LDA run on CNTiW in P3m1, No. 156 finished: volume of the conventional unit cell = 39.45 Å³, number of atoms in the cell = 4
r2SCAN run on F48In8MoP7 in P-1, No. 2 finished: volume of the conventional unit cell (64 atoms) = 976.0 Å³, volume per atom = 15.25 Å³
PBEsol run on InNi2Sn3 in P-4m2, No. 115 finished: unit-cell volume (Z = 1) = 117.1 Å³
r2SCAN run on LiORb in Pnma, No. 62 finished: unit cell volume = 202.3 Å³, number of atoms in the cell = 12, volume per atom = 16.86 Å³
r²SCAN+rVV10 run on P10Sr11 in I4/mmm, No. 139 finished: unit-cell volume = 2214 Å³, number of atoms in the cell = 84
r2SCAN run on F6Rb3Tb in P21/c, No. 14 finished: unit-cell volume (20 atoms) = 418.8 Å³, volume per atom = 20.94 Å³
PBEsol run on HgNa2P2Rb2 in R-3m, No. 166 finished: cell volume (hexagonal axes, 21 atoms) = 684.0 Å³
r2SCAN run on SiTaTi in Fmmm, No. 69 finished: conventional cell volume (Z = 8) = 377.0 Å³
LDA run on Ge7Pb4Sn in Cm, No. 8 finished: cell volume (24 atoms) = 659.3 Å³
r²SCAN+U run on BaCr2O6Ru in P2/m, No. 10 finished: unit-cell volume (Z = 2) = 284.0 Å³
rVV10 run on BrClV in P3m1, No. 156 (remark: not the ground state) finished: unit cell volume (Z = 1) = 71.02 Å³, volume per atom = 23.67 Å³
r2SCAN run on Ga2SnTe in I-42d, No. 122 finished: unit cell volume = 479.2 Å³, number of formula units Z = 4
PBEsol run on ruthenium aluminide in P213, No. 198 finished: cell volume = 109.7 Å³, number of formula units Z = 4
r2SCAN run on La2Ti3O9 in P2/m finished: volume of the unit cell = 701.1 Å³, number of atoms in the cell = 56, volume per atom = 12.52 Å³
r2SCAN run on BaMnRuH6 in P63mc finished: unit-cell volume (Z = 2) = 237.1 Å³
LDA run on germanium diselenide in I4/mcm, No. 140 finished: unit cell volume (12 atoms) = 258.5 Å³, volume per atom = 21.54 Å³